Calculated properties

PBEsol predicts that hexagonal TiW₂CN₂ (space group No. 187) has a unit cell volume (Z = 1) of 59.51 Å³ and a volume per atom of 9.919 Å³.

MACE-MPA-0 (machine-learned potential) gives monoclinic HfGeN₂O (space group No. 9) a unit cell volume of 342.5 Å³ and a number of formula units Z of 4.

LDA gives rhombohedral ordered Cd₀.₅Mg₀.₅Al₀.₅Ga₁.₅O₄ (space group No. 160) a unit cell volume (hexagonal axes, 42 atoms) of 439.8 Å³ and a volume per atom of 10.47 Å³.

r2SCAN+rVV10 gives orthorhombic CeOs₂B₂ (space group No. 70) a unit cell volume (40 atoms) of 591.6 Å³ and a volume per atom of 14.79 Å³.

LDA gives tetragonal KLaZr₂O₆ (space group No. 121) a unit cell volume of 266.7 Å³ and a number of atoms in the cell of 20.

r2SCAN predicts that monoclinic ordered Ba₀.₅Sr₀.₅Br₂ (space group No. 11) has a unit cell volume of 394.0 Å³ and a number of atoms in the cell of 12.

TM gives trigonal Nb₃VW₂ (space group No. 156) a unit cell volume (Z = 1) of 97.97 Å³ and a volume per atom of 16.33 Å³.

r2SCAN predicts that orthorhombic LiMo₂O₅(AsO₄) (space group No. 59) has a unit cell volume (26 atoms) of 368.4 Å³.

r2SCAN+U predicts that monoclinic Ni₃Se₄O₁₀Cl₂ (space group No. 12) has a unit cell volume (38 atoms) of 555.6 Å³.

MS1 gives monoclinic ordered Sr₂AuAs₀.₅P₀.₅ (space group No. 10) a unit cell volume of 262.5 Å³ and a number of atoms in the cell of 8.

r2SCAN+D3(BJ)-ATM gives TiSi3C4 (space group Cm) a unit cell volume of 174.9 Å³ and a number of atoms in the cell of 16.

r2SCAN+rVV10 predicts that trigonal Cd₂Zn₄Se₃Te₃ (space group No. 156) has a unit cell volume of 326.4 Å³, a number of formula units Z of 1 and a volume per atom of 27.20 Å³.

SevenNet-l3i5 (machine-learned potential) predicts that tetragonal PtCuGa₄ (space group No. 123) has a unit cell volume of 104.3 Å³ and a number of atoms in the cell of 6.

r2SCAN gives BaAlSi (space group P-6m2) a unit cell volume of 83.52 Å³ and a number of formula units Z of 1.

RPBE predicts that RhGa3 (space group P42/mnm) has a unit cell volume of 293.6 Å³ and a number of atoms in the cell of 16.

r2SCAN gives Sr2MnCrN4 (space group Pmmn) a unit cell volume (Z = 2) of 235.2 Å³.